[r2SCAN shifted to the HSE06 gap] MoO3 in P6/mmm: ordinary-ray index of refraction at a wavelength of 589 nm = 3.78, c-axis refractive index at 589 nm = 4.46; vs experimental value: MoO3 (Pnma): refractive index = 2.3
[r2SCANh] WO2F2 in Cmcm: calculated Eg (direct) = 5.040 eV
[HSE] LiMn3(HSeO3)6(SeO3)2 in R-3: maximum absolute local magnetic moment on Mn (atomic-sphere integration) = 3.33 μB
[r²SCAN] U2Ru3Be in R-3m: avg. Bader charge (U) = 1.03 e, avg. Bader charge (Ru) = -1.16 e, avg. Bader charge (Be) = 1.40 e
[GGA-PBEsol] CsK2InCl6 in R3, -1% biaxial strain in the (0001) plane: lowest Γ-point phonon frequency excluding acoustic modes (imaginary reported as negative) = 40.04 cm^-1, relative permittivity εr (electronic contribution, averaged over directions) = 2.571, zero-frequency electronic refractive index (directional average) = 1.604, extraordinary minus ordinary refractive index = -0.002
[r2SCAN+rVV10] CaCl2 in Pbcn: effective mass of electrons = 1.00 m0
[HSE] C26H34Ag2N10O6 in P-1: calculated bandgap energy = 4.0 eV
[r²SCAN] Ca4GaSb (calcium gallium antimonide) in P4/mmm: calculated bandgap energy = 0.0 eV
[r²SCAN] Ag5MgS4 (silver magnesium sulfide) in Immm: resistivity–mean free path product along the worst axis = 37.3 ×10⁻¹⁶ Ω m²
[r2SCAN with HSE06 band edges] CaSi(BO3)2 in R-3, O interstitial (O_i): (2−/−) CTL above the VBM = 3.97 eV, (2−/−) CTL below the CBM = 3.89 eV
[r²SCAN] Sc5Sn intermetallic in Cmmm: tin electric field gradient (Vzz) = 2.79 ×10²¹ V/m², EFG asymmetry parameter η at the Sn site = 0.83
[r2SCAN+rVV10] Cd3CrO6 (cadmium chromium oxide) in P-1: net spin moment = 0.0 μ_B/atom
[r²SCAN] LaCuGe (lanthanum copper germanide) in P6_3/mmc: Cu quadrupolar coupling constant CQ (absolute value) = 47.9 MHz, highest NQR transition frequency for Cu = 24.0 MHz, germanium electric field gradient (Vzz) = -2.79 ×10²¹ V/m², EFG asymmetry parameter η at the Ge site = 0.00, Ge quadrupolar coupling constant CQ (absolute value) = 13.2 MHz, highest NQR transition frequency for Ge = 2.20 MHz
[r²SCAN] BaAl2Ge2 (barium aluminum germanide) in Pnma, (001) face, Ba-terminated, with Ge beneath: mean of the two principal surface stresses (tension positive) = 0.1 N/m
[r2SCAN+U] Ca2CoWO6 in P21/c: K0 = 156 GPa
[r2SCAN+rVV10] In0.43Ga0.4Zn0.17O1.415 glass (remark: a learned potential made the glass; this method failed its lab check; its conductivities tend to be low): vibrational thermal conductivity at 600 K in the Allen–Feldman model = 0.859 W m⁻¹ K⁻¹
[r2SCAN with HSE06 band edges] double perovskite Ca2MgWO6, interstitial H atom (H_i) (remark: further charges may be stable): (0/+) CTL above the VBM = 3.81 eV, donor ionization energy (0/+) = 1.04 eV
[r²SCAN] ZnGe(PO4)2 in C2/m: ratio of bulk to shear moduli (K/G) = 1.33, longitudinal sound velocity = 6.45 km/s, shear-wave speed cs = 3.95 km/s, mean acoustic wave velocity = 4.36 km/s, Debye temperature = 589 K, minimal lattice thermal conductivity (k_min) = 1.6 W m⁻¹ K⁻¹
[AM05] Ti6AgTe2 in P-62m (remark: doubtful: the average over energy may be far from the value at the Fermi level itself, and can even change the other way): electronic DOS in a window of about ±0.2 eV centered on the Fermi energy = 0.850 states/eV per atom
[r2SCAN+rVV10] Co5Al2Te3 (cobalt aluminum telluride) in P6_3/mmc: ρ_calc = 7.75 g/cm³, energy relative to the most stable decomposition products = 177 meV atom⁻¹, cohesive energy Ec = 4.12 eV/atom, DOS at EF = 0.49 per eV per atom
[r²SCAN] Ce5SmN6 (cerium samarium nitride) in C2/m: average Bader volume of Ce = 18.0 Å3, average Bader volume of Sm = 16.8 Å3, average Bader volume of N = 14.8 Å3
[r²SCAN] SrPt2Al9 intermetallic in I4_1/amd: unscreened plasma energy of the conduction electrons = 3.49 eV, lowest unscreened intraband plasma energy over electric-field directions = 2.25 eV, lowest-energy plasmon = 15.94 eV, plasmonic FOM (−Re ε/Im ε) at 633 nm = 0.32, solar energy absorption of an opaque layer = 33 %, T_lum (film thickness 10 nm) = 16 %
[r²SCAN] TiCu5 in Cmmm, on the lattice of TiPt5: electronic DOS in a window of about ±0.2 eV centered on the Fermi energy = 0.809 states/eV per atom
[r²SCAN] Nb2VRh9 intermetallic in P4/mmm: avg. Bader charge (Nb) = 1.50 e, avg. Bader charge (V) = 1.29 e, avg. Bader charge (Rh) = -0.48 e